DFT results

PET-OMat-S (machine-learned potential) gives Pb2Si3Ge5 (R3m) a lowest optical phonon at the zone centre (negative if imaginary) of 15.86 cm⁻¹.

r2SCAN gives the Sr-Pd compound Sr10Pd (#12) an electrons per atom (filled shells, Pd 4d) of 9.7 and a band centre from the Fermi level (filled shells, Pd 4d) of -3.10 eV.

r2SCAN predicts that Cd3HgS4 (Amm2) has a volume of 25.6 Å³/atom.

r2SCAN predicts that the barium magnesium hafnium oxide BaMg2Hf2O7 (#139) has a quadrupole coupling size (Mg) of 5.64 MHz, a highest NQR line (Mg) of 1.69 MHz, a field gradient Vzz (Hf) of -0.72 ×10²¹ V/m², a field gradient's asymmetry (Hf) of 0.00, a quadrupole coupling size (Hf) of 58.5 MHz and a highest NQR line (Hf) of 12.5 MHz.

r2SCAN predicts that the hafnium molybdenum antimonide Hf6MoSb2 (#189) has a unscreened plasma energy of free electrons of 2.40 eV, a least unscreened plasma energy over polarisations of 1.78 eV, a lowest plasmon of 18.29 eV, a sunlight absorbed by an opaque piece of 43 %, a daylight through a 10 nm film of 22 % and a width of hyperbolic range of 0.00 eV.

r2SCAN+rVV10 with HSE06 band edges gives FeB-type ZrGe(110) on a cubic MgSe(100) substrate (remark: this method failed a lab check: a barrier's change between two metals on one substrate) an electron barrier of 0.769 eV and a hole barrier of 1.77 eV.

r2SCAN+rVV10 with HSE06 band edges predicts that B on the Si site (B_Si) in Se2Si (#14) (atomic position 4e: 0.16, 0.15, 0.28) (remark: further charges may be stable) has a zero phonon line (electron capture at charge 0) of 2.02 eV, a relaxation energy (electron capture at charge 0) of 0.55 eV, a mean phonon energy (electron capture at charge 0) of 35 meV, a lower bound on the Huang Rhys factor (electron capture at charge 0) of 15.7, a classical barrier to nonradiative capture (electron capture at charge 0) of 0.97 eV and an emission peak if radiative (electron capture at charge 0) of 1.46 eV.

r2SCAN+rVV10 gives O10Sc2Se3 (#14) a density of 3.74 g/cm³, an energy above competing phases of -19 meV/atom and a cohesive energy of 4.89 eV/atom.

r2SCAN with HSE06 band edges predicts that interstitial Cd (Cd_i) in CdSO4·H2O (#14) (under the most favorable growth conditions for the defect) has a formation energy with Fermi level at valence band top (charge +2) of -3.93 eV, a formation energy with Fermi level at valence band top (charge 0) of 4.16 eV, a formation energy with Fermi level at valence band top (charge -1) of 8.82 eV and a formation energy with Fermi level at valence band top (charge -2) of 13.72 eV.

r2SCAN+rVV10 predicts that a film of tetragonal V3B2(100) on monoclinic LaTaO4(001) has a shortest distance across of 1.89 Å and an interface dipole of 0.326 eV.

r2SCAN gives V6FeIn (Pm-3) a mean spins with what they induce (V) of 0.47 μB and a mean spins with what they induce (Fe) of 1.79 μB.

WC predicts that the Ti-Pt-Al compound TiPtAl (#194) has a density of states within about 0.2 eV of the Fermi level of 0.717 states/eV per atom.

r2SCAN+rVV10 predicts that ClTc3Te4 (#2) has a mean Bader basin volume (Tc) of 14.7 Å³, a mean Bader basin volume (Te) of 31.9 Å³ and a mean Bader basin volume (Cl) of 28.0 Å³.

r2SCAN predicts that the Hf-Cu-Au compound Hf4CuAu (#123) has a shear modulus of 60.0 GPa, a Young's modulus of 157 GPa, a Poisson ratio of 0.30, a density of 13.9 g/cm³, a hydrostatic bulk modulus of 133 GPa and a universal anisotropy index of 0.43.

BLYP predicts that the barium ruthenium oxide Ba4Ru3O10 (#64) has an elastic constant C33 of 117 GPa, an elastic constant C44 of 44.7 GPa and an elastic constant C66 of 26.6 GPa.

r2SCAN gives the Ta-Zn compound Ta6Zn7 (#166) a mean Bader basin volume (Ta) of 17.1 Å³ and a mean Bader basin volume (Zn) of 13.7 Å³.